Calculated properties

Calculations on Fe4Ni7Rh (P-1, No. 2) with DFT (r2SCAN) yield a single-crystal elastic constant C24 of -36.5 GPa, a single-crystal elastic constant C25 of 2.5 GPa, a single-crystal elastic constant C26 of 0.1 GPa, a single-crystal elastic constant C34 of 10.5 GPa, a single-crystal elastic constant C35 of 9.4 GPa and a single-crystal elastic constant C36 of -9.6 GPa.
Calculations on La2Co2Ni15 (R-3m) with DFT (r2SCAN) yield a Co–Co nearest-neighbor distance of 2.29 Å, a Ni–Ni nearest-neighbor distance of 2.37 Å and a minimum La–Ni interatomic distance of 3.00 Å.
Calculations on MgAl2O4 (111)/hexagonal GaN (11-20) with r²SCAN+rVV10 with HSE06 band edges yield a VBO (MgAl2O4 relative to GaN) of -0.75 eV and a CBO (MgAl2O4 relative to GaN) of 3.32 eV.
Calculations on HfZrO4 (Cmmm, No. 65) with DFT (r2SCAN) yield a temperature coefficient of the band gap at 300 K of -0.51 meV/K, a zero-point renormalisation (ZPR) of Eg of -537 meV, a total bandgap shift (zero-point + thermal) at 300 K of -608 meV, a thermal shift of the energy gap on going from 0 to 300 K of -71 meV and an average electronic dielectric constant of 4.50.
Calculations on rock-salt HoAs with DFT (r2SCAN) yield an unscreened plasma energy of the conduction electrons of 2.04 eV, a lowest-energy plasmon of 11.40 eV, a solar absorptance αs (opaque) of 63 %, a daylight transmittance of a 10 nm film of 40 % and an interband ε2 averaged over 800–2500 nm of 6.5.
Calculations on Si2HCl5 (P2_1/c, No. 14) (under an applied pressure of 1.5 GPa) with PET-MAD-S 1.6+D3(BJ) (machine-learned potential) yield an average volume per atom of 22.9 Å³/atom.
Calculations on Mg on the La site (MgLa) in SrLaInO4 (Pca2_1, No. 29) with r²SCAN with HSE06 band edges yield a no. of unpaired e⁻ (charge +1) of 0.00, a no. of unpaired e⁻ (charge 0) of 1 and a no. of unpaired e⁻ (charge -1) of 0.00.
Calculations on RbMgAuSe2 (Cmme) with r²SCAN+rVV10 yield a bulk modulus K of 25 GPa.
Calculations on Ca2ScRh5B2 (P4/mbm, No. 127) with DFT (r2SCAN) yield a product of resistivity and electron mean free path along the least favourable axis of 18.4 ×10⁻¹⁶ Ω m².
With r²SCAN+D3(BJ), we obtain for C6N6O3 (P6_3/m, No. 176) (under an applied pressure of 4 GPa) a unit-cell parameter a of 8.619 Å, a lattice constant c of 5.068 Å, a theoretical density of 2.079 g/cm³, an average nearest-neighbor distance of 1.199 Å, a shortest O–neighbor distance in the first coordination shell of 1.227 Å and a maximum distance from O to its first-shell neighbors of 1.227 Å.
With r²SCAN and r²SCAN+rVV10, we obtain for Pb2(HF2)(PF6)F2 (P-1) a high-frequency relative permittivity of 2.57, an ionic dielectric constant ε_ion of 10.4, a refractive index of 1.60, a birefringence of 0.052, a sub-gap reflectivity R of 0.054 and a high-frequency polarizability α∞ of 14.6 Å³ per formula unit.
Calculations on Y2AuGe (Amm2, No. 38) (lattice parameters set to Y2PdGe values) with PET-OMat-S (machine-learned potential) yield a lowest zone-centre optic mode frequency (negative when imaginary) of 78.82 cm-1.